Lu<sub>15</sub>O<sub>64</sub>ScV<sub>16</sub> (I-4m2, No. 119) by r2SCAN meta-GGA → net moment 0.0 μB/atom
orthorhombic SrSn(010) deposited on rhombohedral InSe(0001) by r2SCAN+rVV10 → shortest distance across 3.21 Å, interface dipole -1.85 eV
Hf<sub>2</sub>Mg<sub>2</sub>O<sub>8</sub>Sn (C2/m, No. 12) by r2SCAN meta-GGA → mean electron mass 0.46 m_e
CeKSe<sub>4</sub> (P4/nbm, No. 125) by r2SCAN+rVV10 → net moment 0.0 μB/atom